Simulation summary

According to AM05, AuSO4 (gold(II) sulfate) (space group #82) has a unit cell volume (Z = 2) of 163.9 Å³.
At the DFT-PBEsol level, TiNb (space group R-3m) shows a unit cell volume (hexagonal axes) of 404.7 Å³ and a number of atoms in the cell of 24.